Computed values

## Li$_2$Ca$_4$Si$_4$O$_{13}$ (#2)
HSE06 results
theoretical band gap: 6.28 eV

## Nb$_3$B$_2$As (#194)
r²SCAN results
absorption of a small sphere in water (400 to 700 nm): 11 μm²/μm³
absorption of a small sphere in water (700 to 1350 nm): 4.7 μm²/μm³

## Mg2MnO6W (#146), at 600 K
r2SCAN+U results
cubic forces at classical thermal displacements percent of harmonic: 23
four phonon percent of heat carrying phonons scattering: 10
tunnelling percent of conductivity: 19

## CoGa3 (Cmcm)
r²SCAN results
mean spins with what they induce (Co): 0.52 μB